NaS4I (space group I41/amd) was studied in GGA-PBEsol, where its volume of the conventional unit cell equals 663.3 Å³ and its number of atoms in the cell equals 24.
trigonal Ta2Sn3S6Se4 (space group P3m1, No. 156) was studied in r2SCAN+rVV10, where its volume of the conventional unit cell (Z = 1) equals 342.0 Å³.